Formula; Space group; Method; Result
Cu3WSe5 (copper tungsten selenide); P-1; r2SCAN+rVV10; "unit-cell volume (72 atoms) 1452 Å³; volume per atom 20.17 Å³"
AsAuPdSbSr; P4/nmm; MACE-MPA-0 (machine-learned potential); unit-cell volume (Z = 2) 235.3 Å³
F2O6P2Te; P-3; r2SCAN+D3(BJ); "unit-cell volume 154.4 Å³; number of formula units Z 1"
AgSSeY; Cm; DFT (PBEsol); "unit-cell volume (Z = 4) 376.2 Å³; volume per atom 23.51 Å³"
Ba3Ce2O5Cl2; I4/mmm; r2SCAN+U; "unit-cell volume 533.0 Å³; number of atoms in the cell 24; volume per atom 22.21 Å³"
cadmium nitride; C2/m; HSEsol; unit-cell volume (Z = 6) 438.3 Å³
LaCuAuGa2 intermetallic; I-4m2; PET-MAD-S 1.6 (machine-learned potential); "unit-cell volume 194.0 Å³; number of atoms in the cell 10"
Pt2CoAl intermetallic; P4/mmm; r2SCAN meta-GGA; unit-cell volume (Z = 1) 55.24 Å³
Ge4MnTe5; Pmn21; r2SCAN meta-GGA; "unit-cell volume 582.6 Å³; number of formula units Z 2; volume per atom 29.13 Å³"
Br2Cl2Cs2Zn; I4/mmm; DFT (PBEsol); unit-cell volume (14 atoms) 447.8 Å³
Al6AsN5; R32; r2SCAN+rVV10; "unit-cell volume (hexagonal axes) 513.9 Å³; number of atoms in the cell 36; volume per atom 14.27 Å³"
V3FeIr6 intermetallic; P21/m; r2SCAN meta-GGA; "unit-cell volume (20 atoms) 273.2 Å³; volume per atom 13.66 Å³"
Zr2Ti2CoIrSi4; C222; r2SCAN meta-GGA; "unit-cell volume 313.5 Å³; number of formula units Z 2"
Sn3Pb2Si3; P3m1; DFT (PBEsol); unit-cell volume (8 atoms) 240.9 Å³
SnPtO4 (tin platinum oxide); P2/m; DFT (PBEsol); unit-cell volume (Z = 1) 68.68 Å³
trigonal Te; P3121; CHGNet 0.3.0+D3(BJ) (machine-learned potential); unit-cell volume (3 atoms) 100.8 Å³